monoclinic BaBr2H4O2(0 0 1) slab (space group C2/c), 3.8 Å film by DFT-HSE06 -> computed smallest direct gap 5.394 eV
orthorhombic InIrYb(2 1 0) slab (space group Pnma) by DFT-r2SCAN (remark: on (210), nearest to Ir) -> energy of CH4's fragments side by side in r2SCAN -0.19 eV
thortveitite-type O7V2Zn2, holes by r²SCAN + SOC -> highest power factor over relaxation time (300 K) 18 ×10¹⁰ W/(m K² s), highest power factor over relaxation time (600 K) 37 ×10¹⁰ W/(m K² s), highest power factor over relaxation time (900 K) 43 ×10¹⁰ W/(m K² s)
rhombohedral BNiTe3 (space group R-3) by r²SCAN+rVV10 -> formation energy -0.1 eV per atom
cubic B2N4Sr3 (space group Pm-3m), CB electrons by r²SCAN + SOC -> highest power factor over relaxation time (300 K) 2.6 ×10¹⁰ W/(m K² s), highest power factor over relaxation time (600 K) 7.1 ×10¹⁰ W/(m K² s), highest power factor over relaxation time (900 K) 13 ×10¹⁰ W/(m K² s)
NpCuTe2 (space group P21/c) by DFT (LDA) -> volume 23 Å³ per atom
tetragonal CaO4Se (space group I4_1/a), H_i center by r²SCAN with HSE06 band edges -> unpaired electrons (charge +1) 0.00, unpaired electrons (charge 0) 1, unpaired electrons (charge -1) 0.00
TiN(001)/BaO(110) (rock salt structure) by r²SCAN+rVV10 (remark: this method failed a lab check: a work of adhesion's change between two substrates) -> work of separation 1.14 J/m², work of adhesion (at most twice the metal's surface energy) 1.14 J/m², contact angle 111 degrees
ScCo2Sn (space group Fm-3m) by DFT-r2SCAN -> log moment slope with log volume 1.52, hydrostatic bulk modulus 126 GPa
monoclinic Ge2In2O7, +3.6% shear strain between [100] and [010] by DFT-HSE06 -> lowest optical phonon at the zone centre (negative if imaginary) 42.47 cm⁻¹
triclinic Ni2O24P6V3W (space group P1) by r²SCAN+U -> field gradient Vzz (W) -35.0 ×10²¹ V/m², field gradient's asymmetry (W) 0.02
orthorhombic Be3LaP3 (space group Pnma) by DFT-r2SCAN (remark: metallic, and in good metals electrons carry most of the heat) -> bulk over shear modulus 1.43, longitudinal sound speed 6.76 km/s, transverse sound speed 4.07 km/s, mean sound speed 4.50 km/s, Debye temperature 527 K, minimum lattice thermal conductivity 1.3 W/(m K)
PtTaNbTe6 (space group Cm), +3% biaxial strain in the (001) plane by TM -> density of states within about 0.2 eV of the Fermi level 0.292 states/eV per atom
triclinic Br10NiY6 (space group P-1), CB electrons by HSE06 + SOC -> Seebeck coefficient at 900 K (doping 1e+18 per cm³) -423 μV/K, Seebeck coefficient at 900 K (doping 1e+19 per cm³) -483 μV/K, Seebeck coefficient at 900 K (doping 1e+20 per cm³) -300 μV/K, Seebeck coefficient at 900 K (doping 1e+21 per cm³) -112 μV/K
orthorhombic CoPdRhTa (space group Pmmm) by DFT-r2SCAN -> largest spin moment within a sphere 1.53 μB
cubic Br6Cs2MnSn (space group Fm-3m) by r²SCAN + SOC -> magnetic anisotropy constant -0.010 MJ/m³, magnetic anisotropy energy -0.022 meV per magnetic atom